Calculated properties

| crystal | symmetry | case | theory | result | experimental value |
|---|---|---|---|---|---|
| Na2Nb3O6 | No. 189 | - | DFT (r2SCAN) | mass density 5.17 g cm⁻³; atomization energy per atom 6.01 eV atom⁻¹; DOS(E_F) 0.26 per eV per atom | - |
| zinc-blende GaSb | - | -1% uniaxial strain along [001] | DFT-PBEsol | Voigt–Reuss–Hill shear modulus 31.07 GPa; VRH-averaged elastic modulus E 77.86 GPa; E_strain 0.517 meV per atom; ν_H 0.253; longitudinal wave velocity of the polycrystalline aggregate 4.096 km s⁻¹; S-wave velocity of the polycrystalline material 2.356 km s⁻¹ | unstrained GaSb (F-43m): longitudinal speed of sound 4.3 km/s, transverse speed of sound 2.52 km/s; unstrained GaSb (cubic, F-43m): Young's modulus 76 GPa (298 K); unstrained GaSb (sphalerite, F-43m): Poisson's ratio 0.3; unstrained GaSb (zincblende, F-43m): shear modulus 35.4 GPa (isotropic polycrystal average) |